Computed values

Compound & Symmetry & Case & Theory & Result \\
\hline
AgAsSe$_{2}$ & R$\bar{3}$m, rhombohedral & - & HSE06+SOC & undoped carriers of each sign (300 K) 1.3e+16 per cm³; undoped carriers of each sign (600 K) 2e+18 per cm³; undoped carriers of each sign (900 K) 1.5e+19 per cm³ \\
RbCuB$_{2}$F$_{8}$ & R$\bar{3}$, rhombohedral & - & r2SCAN shifted to the HSE06 gap & onset of direct absorption at 1 per μm 7.34 eV; calculated onset above band gap 3.00 eV; onset of direct absorption at 10 per μm 10.82 eV; direct absorption at 589 nm 0.00 per μm; efficiency of an ideal solar cell 0.5 μm thick by direct absorption 0.0 % \\
PbGeP$_{2}$ & I$\bar{4}$2d, tetragonal & at the lattice parameters of CdGeP$_{2}$ & r²SCAN & density of states within about 0.2 eV of the Fermi level 0.266 states/eV per atom \\
Nb$_{2}$LuLaO$_{8}$ & I$\bar{4}$, tetragonal & - & GGA-PBEsol & energy of formation -3.18 eV per atom \\